Compound	Symmetry	Method	Unit cell volume (hexagonal axes, 30 atoms) [Å³]	Volume per atom [Å³]
CoNiO3	R-3	HSE06 hybrid DFT	262.5	8.749